First-principles data

KZnCrF₆ (potassium zinc chromium fluoride) (Imma) by PBE+U -> cell volume (36 atoms) 569.5 Å³
NaNbO₃ (sodium niobium oxide) (P4mm) by AM05 -> unit cell volume 62.20 Å³, number of atoms in the cell 5
Hf-Ti-Os-Au compound Hf₂TiOs₂Au₂ (I4/mmm) by r2SCAN -> unit-cell volume (Z = 2) 239.7 Å³
MgSO₄ (I4₁/amd) by LDA -> unit cell volume (Z = 4) 235.0 Å³, volume per atom 9.790 Å³
LaBiAs (P4/nmm) by r2SCAN -> conventional cell volume 559.8 Å³, number of formula units Z 6
Co₃Bi₂P₂ (cobalt bismuth phosphide) (C2/m) by MACE-MPA-0 (machine-learned potential) -> volume of the conventional unit cell (28 atoms) 472.6 Å³
YVI₅ (yttrium vanadium iodide) (C2/m) by r²SCAN+U+rVV10 -> unit-cell volume 5309 Å³, number of atoms in the cell 140
Rb₂Ru₂Re₄Te₁₁ (rubidium ruthenium rhenium telluride) (C2/c) by r2SCAN -> unit cell volume (Z = 4) 2250 Å³, volume per atom 29.61 Å³